Computed values

## Fm-3m SrF2(111) on R-3m KDyS2(0001)
r2SCAN+rVV10 results
work of separation per unit area: 0.269 J m⁻²
shortest nearest-neighbor distance across the interface: 2.77 Å
interface dipole: 0.705 eV

## film of BiInO3(100) on GaAs(110)
r2SCAN+rVV10 results
work of separation per unit area: 1.25 J m⁻²
shortest nearest-neighbor distance across the interface: 1.89 Å
interface dipole: -0.34 eV

## Fm-3m ZrN(100) on Fm-3m ZrB12(100)
r2SCAN+rVV10 results
work of separation per unit area: 2.65 J m⁻²
shortest nearest-neighbor distance across the interface: 1.57 Å
contact potential difference Φ(ZrN) − Φ(ZrB12): -2.73 eV

## film of NiSi2(111) on Au(111)
r2SCAN+rVV10 results
work of separation per unit area: 2.32 J m⁻²
shortest nearest-neighbor distance across the interface: 2.35 Å
contact potential difference Φ(NiSi2) − Φ(Au): -0.526 eV

## film of Nb4O5(201) on InGaO3(10-10)
r2SCAN+rVV10 results
remark: this method failed a lab check: work of separation
work of separation per unit area: 1.74 J m⁻²

## P4/nmm TmOI(001) on I4/mmm Bi2O2Se(101)
r2SCAN+rVV10 results
work of separation per unit area: 0.270 J m⁻²
shortest nearest-neighbor distance across the interface: 3.48 Å
interface dipole: -0.103 eV

## film of Ge(110) on TiNiSn(110)
r2SCAN+rVV10 results
work of separation per unit area: 3.11 J m⁻²
shortest nearest-neighbor distance across the interface: 2.32 Å
interface dipole: 0.175 eV

## film of Au2O3(010) on As2Te3(100)
r2SCAN+rVV10 results
work of separation per unit area: 1.40 J m⁻²
shortest nearest-neighbor distance across the interface: 1.88 Å
interface dipole: 1.31 eV

## Fm-3m LiBr(100) on Pnnm FeAs2(010), fit 2
r2SCAN+rVV10 results
work of separation per unit area: 0.234 J m⁻²
shortest nearest-neighbor distance across the interface: 2.75 Å
interface dipole: -0.471 eV

## film of InS(010) on Sm2O2Te(101)
r2SCAN+rVV10 results
work of separation per unit area: 0.66 J m⁻²
shortest nearest-neighbor distance across the interface: 2.89 Å
interface dipole: 2.11 eV

## Fm-3m Co(111) on I4/mmm WSi2(101)
r2SCAN+rVV10 results
work of separation per unit area: 4.13 J m⁻²
shortest nearest-neighbor distance across the interface: 2.20 Å
contact potential difference Φ(Co) − Φ(WSi2): 0.14 eV

## film of CdSnAs2(110) on WSe2(0001)
r2SCAN+rVV10 results
work of separation per unit area: 0.256 J m⁻²
shortest nearest-neighbor distance across the interface: 3.34 Å
interface dipole: 0.0571 eV

## film of NbC(100) on Ir2P(100)
r2SCAN+rVV10 results
work of separation per unit area: 3.80 J m⁻²
shortest nearest-neighbor distance across the interface: 2.17 Å
contact potential difference Φ(NbC) − Φ(Ir2P): -1.47 eV

## Rh(111) in contact with SiO2(0001) (quartz structure)
r2SCAN+rVV10 results
remark: this method failed a lab check: a work of adhesion's change between two substrates
interface separation energy: 0.38 J m⁻²
work of adhesion Wad (at most 2γ_metal): 0.38 J m⁻²
contact angle (CA): 149 deg

## film of InGaSb2(100) [zincblende (110)] on HgCdTe2(100) [zincblende (110)], fit 3
r2SCAN+rVV10 results
work of separation per unit interface area: 0.92 J m⁻²
distance between the closest film and substrate atoms: 2.71 Å
interface dipole: 0.06 eV

## film of PdCoO2(01-12) on PtSi(100)
r2SCAN+rVV10 results
work of separation per unit area: 2.17 J m⁻²
shortest nearest-neighbor distance across the interface: 1.69 Å
contact potential difference Φ(PdCoO2) − Φ(PtSi): 0.02 eV